First-principles data

SnGaZr$_{4}$N$_{2}$ (P$\bar{6}$m2); r2SCAN meta-GGA; resistivity–mean free path product along the worst axis: 23.3 ×10⁻¹⁶ Ω m²
Al$_{2}$GaCu$_{8}$ (C2/m); r2SCAN meta-GGA; elastic tensor component C$_{11}$: 242 GPa; elastic tensor component C$_{12}$: 132 GPa; elastic tensor component C$_{13}$: 69.3 GPa; elastic tensor component C$_{22}$: 183 GPa; elastic tensor component C$_{23}$: 128 GPa; elastic tensor component C$_{33}$: 248 GPa
ScPt (110)/TiO$_{2}$ (110) (P4$_{2}$/mnm); r2SCAN+rVV10 with HSE06 band edges (remark: this method failed a lab check: a barrier's change between two metals on one substrate); electron barrier height: 0.397 eV; hole barrier height: 2.98 eV
Sc$_{3}$SiN (P4/mbm); r2SCAN meta-GGA; wavelength of the dip in reflectivity: 480 nm; R$_{min}$ at the reflectivity dip: 36 %
NiLiK$_{3}$O$_{4}$ (C2/c); r2SCAN+U; Curie temperature (Tc): 11 K; molecular-field ordering temperature: 26 K; Θ$_{CW}$: 26 K; total magnon bandwidth W$_{mag}$: 13 meV; spin-wave stiffness: 13 meV Å²; exchange stiffness constant A$_{ex}$: 0.08 pJ/m
CrTiC (P$\bar{6}$2m); r2SCAN meta-GGA (remark: metallic, and in good metals electrons carry most of the heat); B/G ratio: 1.34; v$_{l}$: 9.13 km s⁻¹; transverse sound velocity: 5.59 km s⁻¹; mean sound velocity v$_{m}$: 6.17 km s⁻¹; Debye temp.: 848 K; lower limit of lattice thermal conductivity: 2.4 W/m·K
BiMgK (P4/nmm), hole carriers; HSE06 with spin–orbit coupling; Seebeck coefficient (1e+18 cm⁻³ doping, 900 K): -35 μV K⁻¹; Seebeck coefficient (1e+19 cm⁻³ doping, 900 K): 333 μV K⁻¹; Seebeck coefficient (1e+20 cm⁻³ doping, 900 K): 185 μV K⁻¹; Seebeck coefficient (1e+21 cm⁻³ doping, 900 K): 83 μV K⁻¹
In5Ga2Sb7 (R3m); r2SCAN meta-GGA; minimum optical phonon frequency ω$_{min}$ at the Γ point (imaginary modes negative): 21.72 cm^-1; average lattice thermal conductivity at 300 K: 10.00 W/m·K; κ$_{ph}$(300 K) perpendicular to the c axis: 10.91 W/m·K; κ$_{L}$ along the c axis at 300 K: 8.185 W/m·K; Tr(κ$_{L}$)/3 at 300 K with zero isotopic mass variance: 10.07 W/m·K
Ga$_{2}$La$_{6}$N (C2/m); r2SCAN meta-GGA; mean atomic volume: 28.6 Å³/atom
La6AuIn2 (P-62m); r2SCAN meta-GGA; average partial charge on lanthanum by Bader partitioning: 0.86 e; average partial charge on gold by Bader partitioning: -1.97 e; average partial charge on indium by Bader partitioning: -1.59 e
SnCd$_{2}$GeP$_{4}$ (I$\bar{4}$), bismuth replacing tin, 1 in every 4 substituted; DFT (PBEsol) (remark: doubtful); total magnetic moment per cell: 0.092 μ_B; largest local spin magnetic moment μ$_{spin}$: 0.008 μ_B
InTeS (P2$_{1}$/c), (10$\bar{2}$) surface; r2SCAN+rVV10; surface energy per unit area: 0.31 J/m²
Pt$_{2}$Mg$_{4}$YSr (Amm2); HSE06 hybrid DFT (remark: without LO-TO splitting); ω$_{max}$(Γ): 262 cm^-1
ZrIr$_{3}$ (100) on a ZrAl$_{3}$ (001) substrate; r2SCAN+rVV10; work of separation (WoS): 7.10 J/m²; shortest interatomic distance across the interface: 2.48 Å; contact potential V$_{c}$: 0.89 eV
InFe (Pm$\bar{3}$m); HSE06 hybrid DFT (remark: without LO-TO splitting); ω$_{max}$(Γ): 169 cm^-1
Fm-3m Li2Se(110) on Ia-3 Gd2O3(110); r2SCAN+rVV10 with HSE06 band edges (remark: 4f levels left out); valence band offset E$_{v}$(Li$_{2}$Se) − E$_{v}$(Gd$_{2}$O$_{3}$): 1.21 eV; conduction band offset E$_{c}$(Li$_{2}$Se) − E$_{c}$(Gd$_{2}$O$_{3}$): -0.51 eV